First-principles data

Mg3TeO6 (R-3)
functional: DFT-r2SCAN
calculated minimum direct energy gap: 4.25 eV
calculated E$_g$ (with SOC): 4.00 eV

monoclinic La$_4$As$_2$PSe (P2/m)
functional: r²SCAN+rVV10
remark: metallic, and in good metals electrons carry most of the heat
Pugh ratio (K/G): 1.68
longitudinal speed of sound: 4.78 km/s
S-wave velocity V$_S$: 2.75 km/s
Debye-averaged speed of sound: 3.06 km/s
T$_{Debye}$: 297 K
lower limit of lattice thermal conductivity: 0.61 W m⁻¹ K⁻¹

NbSi (Pnma)
functional: DFT-HSE06
frequency of the lowest Γ-point optical mode (negative values denote imaginary frequencies): 131.9 cm^-1

monoclinic Ca-Mg-Ga compound CaMg$_3$Ga$_2$ (C2/m)
functional: DFT-r2SCAN
L* (CIELAB colour): 83
colour parameter a*: 1
b*: -1
CIE 1976 a,b chroma: 2